First-principles data

Within VASP (mBJ), a cubic (3C) C drift region of thickness 10 µm and dopant density 5 × 10^15 cm^-3 (remark: an upper limit) is found to have a log10 of the tunneling current density at breakdown of -20 A/cm².